DFT results

Sc<sub>3</sub>TiO<sub>6</sub> (scandium titanium oxide) (P-1) / r²SCAN+U (remark: has imaginary modes) / softest phonon mode frequency (negative if unstable) -74 1/cm / ω<sub>max</sub> 717 1/cm / highest Γ-point LO phonon wavenumber 717 1/cm
In2HfF6 (P-3m1) / r²SCAN+rVV10 / electron eff. mass (ab plane) 0.50 mₑ / electron effective mass along the c axis 1.4 mₑ